With DFT (r2SCAN), we obtain for Lu₂RuS [R3̄m] a unit-cell volume (hexagonal axes, Z = 3) of 240.7 Å³.
With r²SCAN+rVV10, we obtain for PtMo₂Se₂Te₄ [P6̄m2] a unit-cell volume (9 atoms) of 228.3 Å³ and a volume per atom of 25.37 Å³.
With DFT (LDA), we obtain for CrVTe₄ [P2/m] a unit-cell volume (Z = 1) of 144.3 Å³ and a volume per atom of 24.05 Å³.
Calculations on Ru₄Pd₅ [I4/mmm] with r²SCAN+rVV10 yield a unit-cell volume of 254.7 Å³, a number of atoms in the cell of 18 and a volume per atom of 14.15 Å³.
Calculations on Ta₃TiN₂ [P3m1] with AM05 yield a unit-cell volume of 77.27 Å³ and a number of formula units Z of 1.
Calculations on Sr2CuO2Br [R-3m] with DFT (r2SCAN) yield a unit-cell volume (hexagonal axes, Z = 3) of 400.9 Å³.
With DFT (r2SCAN), we obtain for ScNi₂Al₃ [P4/mmm] a unit-cell volume of 172.0 Å³ and a number of atoms in the cell of 12.
Calculations on IrGe [Pnma] with vdW-DF-cx yield a unit-cell volume (8 atoms) of 124.2 Å³ and a volume per atom of 15.52 Å³.
With DFT-PBE, we obtain for Hf₃TiSe₈ [Pmm2] a unit-cell volume of 358.5 Å³ and a number of formula units Z of 1.
With DFT-PBEsol, we obtain for magnesia (MgO) [Fm3̄m] a unit-cell volume (Z = 4) of 74.96 Å³ and a volume per atom of 9.370 Å³.
With hybrid DFT (HSE06), we obtain for CoAlO₄ [Cmmm] a unit-cell volume of 105.9 Å³ and a number of formula units Z of 2.
Calculations on Ba₃CaGe₂O₈ [P3̄m1] with rigid-ion Morse (force field) yield a unit-cell volume of 229.9 Å³ and a number of formula units Z of 1.
With DFT (r2SCAN), we obtain for caesium silver indium chloride double perovskite [Fm3̄m] a unit-cell volume (Z = 4) of 1163 Å³ and a volume per atom of 29.08 Å³.
With DFT-PBE, we obtain for rock-salt indium(III) nitride a unit-cell volume of 104.4 Å³ and a number of atoms in the cell of 8.
Calculations on Zr₂VMo₂ [R3̄m] with hybrid DFT (HSE06) yield a unit-cell volume (hexagonal axes) of 260.9 Å³ and a number of formula units Z of 3.
With r²SCAN+rVV10, we obtain for BaLaAgS₃ [Pnma] a unit-cell volume (24 atoms) of 623.5 Å³.
With PET-OMat-S (machine-learned potential), we obtain for lutetium orthoaluminate (LuAlO₃) [Imma] a unit-cell volume (20 atoms) of 202.2 Å³.
With SevenNet-0 (machine-learned potential), we obtain for LN (LiNbO₃) [C2/m] a unit-cell volume (Z = 4) of 251.9 Å³.
Calculations on MgY3GaSi [I4/mmm] with PET-OMAD-S (machine-learned potential) yield a unit-cell volume of 550.8 Å³, a number of atoms in the cell of 24 and a volume per atom of 22.95 Å³.
Calculations on dicobalt germanide (Co₂Ge) [Pnma] with DFT (r2SCAN) (remark: doubtful) yield a unit-cell volume of 136.8 Å³, a number of formula units Z of 4 and a volume per atom of 11.40 Å³.
With PET-OMat-S (machine-learned potential), we obtain for scandium orthoniobate (ScNbO₄) [Cmmm] a unit-cell volume of 147.7 Å³, a number of formula units Z of 2 and a volume per atom of 12.31 Å³.
Calculations on CsZn₂AlTe₄ [Ama2] with DFT (r2SCAN) yield a unit-cell volume of 1157 Å³, a number of atoms in the cell of 32 and a volume per atom of 36.15 Å³.
Calculations on cubic double perovskite barium bismuth oxide with SevenNet-l3i5 (machine-learned potential) yield a unit-cell volume of 694.9 Å³ and a number of formula units Z of 8.
Calculations on ScInGa₂O₆ [Cm] with SevenNet-l3i5 (machine-learned potential) yield a unit-cell volume of 248.8 Å³ and a number of atoms in the cell of 20.
Calculations on LiGaSe2 [Pna21] with DFT (r2SCAN) yield a unit-cell volume of 375.2 Å³, a number of formula units Z of 4 and a volume per atom of 23.45 Å³.
With DFT-PBEsol, we obtain for SiMo4Ge7 [Pm] a unit-cell volume of 183.6 Å³ and a number of formula units Z of 1.
Calculations on Rb2NdScSe4 [R3m] with r²SCAN+rVV10 yield a unit-cell volume (hexagonal axes) of 717.1 Å³ and a number of atoms in the cell of 24.
With MACE-MPA-0 (machine-learned potential), we obtain for Sn₂PbSiO₈ [I4̄m2] a unit-cell volume (24 atoms) of 304.5 Å³.
Calculations on In₅N₄P [R3m] with DFT-PBEsol yield a unit-cell volume (hexagonal axes, Z = 3) of 515.7 Å³ and a volume per atom of 17.19 Å³.
Calculations on Y₂TeS [P6₃/mmc] with DFT (r2SCAN) yield a unit-cell volume of 199.3 Å³, a number of formula units Z of 2 and a volume per atom of 24.91 Å³.
Calculations on Rb₄Ce₃ThS₈ [R3̄m] with r²SCAN+rVV10 yield a unit-cell volume (hexagonal axes) of 1407 Å³ and a number of formula units Z of 3.
Calculations on LiBeCl₃ [C2/m] with r²SCAN0 yield a unit-cell volume of 416.4 Å³ and a number of atoms in the cell of 20.